Computed values

At the DFT-PBEsol level, Ag2CrSe2F in Pmmn (no spin) shows a volume per atom of 16.7 A^3/atom.
According to r²SCAN with HSE06 band edges, a magnesium atom occupying a copper lattice site in wurtzite-stannite Cu2HgGeS4 in Pmn2_1 (in the growth that favours it most) (remark: further charges may be stable) has a charge-state +1 formation energy (EF at the VB maximum) of -0.10 eV and a charge-state 0 formation energy (EF at the VB maximum) of 1.07 eV.
At the r²SCAN+rVV10 level, the (11-20) surface plane of Ag2CuAl2 in R3m (8.6 Å film) shows a near-Fermi-level density of states (DOS, window half-width ≈ 0.2 eV) of 0.331 states/eV per atom.
At the DFT (LDA) level, ScIrNiIn in F-43m shows a minimum optical phonon frequency ω_min at the Γ point (imaginary modes negative) of 128.1 cm^-1.
According to MS-PBEl, LaIr3Rh2 in P6/mmm has a volume per atom of 17.3 A^3/atom.
At the DFT-PBEsol level, CsLiZnF6 in P312 (+1.5% shear strain between [11-20] and [1-100]) (remark: without LO-TO splitting) shows an ω_max(Γ) of 464 cm^-1.
According to MACE-MPA-0 (machine-learned potential), Nb5CrMn6 in Immm has a bulk modulus K of 210 GPa.
At the r²SCAN+U level, Cd5V3O(PO4)6 in C2/c shows an E_VBM − E_VBM(opposite spin) of 0.71 eV and a width of the fully spin-polarized energy window above the CBM of 0.18 eV.
According to DFT-HSE06, carbon in an interstitial position in a-O60Sc40 (mean over sites) (remark: this method failed its lab check; a learned potential made the glass) has a (2+/-) transition level above the valence band of 3.57 eV, a (2+/-) transition level below the conduction band of 1.92 eV, a (2+/2-) transition level above the valence band of 3.61 eV and a (2+/2-) transition level below the conduction band of 1.87 eV.
At the r²SCAN with HSE06 band edges level, Br on S's site in KTaS5 in P21/c (site 4e at 0.45 0.08 0.05) shows a no. of unpaired electrons for defect charge +1 of 0.00, a no. of unpaired electrons for defect charge 0 of 1 and a no. of unpaired electrons for defect charge -1 of 0.00.
According to HSE06+D3, PNO2F6 in C2/m has a volume per atom of 12.2 A^3/atom.
According to DFT-r2SCAN, the (1 0 1) surface plane of MgZr3N4 in I4/mmm (terminated by MgN over ZrN) has a WF of 2.38 eV.